{"formula": "Rb2Pt3Se4", "sg": "Fmmm", "case": "element: Rb", "xc": "PBEsol, harmonic", "PBEsol first phonon gap edge ratio (upper/lower, 1 if gapless)": 1.29, "PBEsol zero-point energy [meV/atom]": 22.6, "harmonic lattice entropy at 298 K from PBEsol phonons [J/(mol K)]": 400.5, "PBEsol rubidium phonon band center [1/cm]": 56, "rubidium mean force constant ⟨F⟩ calculated with PBEsol [N/m]": 17}
{"formula": "CsHg", "sg": "R-3m", "xc": "PBEsol, harmonic", "PBEsol first phonon gap edge ratio (upper/lower, 1 if gapless)": 1, "PBEsol zero-point energy [meV/atom]": 7.9, "harmonic lattice entropy at 298 K from PBEsol phonons [J/(mol K)]": 134.0, "harmonic C_v(298 K) from PBEsol [J/(mol K)]": 49.6}
{"formula": "BaNbO2N", "sg": "P4mm", "xc": "PBEsol, harmonic", "PBEsol first phonon gap edge ratio (upper/lower, 1 if gapless)": 1.06, "PBEsol zero-point energy [meV/atom]": 58.2, "harmonic lattice entropy at 298 K from PBEsol phonons [J/(mol K)]": 117.0}
{"formula": "KCdP", "sg": "P63/mmc", "case": "element: K", "xc": "PBEsol, harmonic", "PBEsol first phonon gap edge ratio (upper/lower, 1 if gapless)": 1.65, "PBEsol zero-point energy [meV/atom]": 26.1, "harmonic lattice entropy at 298 K from PBEsol phonons [J/(mol K)]": 120.0, "harmonic C_v(298 K) from PBEsol [J/(mol K)]": 71.1, "PBEsol potassium phonon band center [1/cm]": 105, "PBEsol rms displacement of K along one axis at 298 K [Å]": 0.149}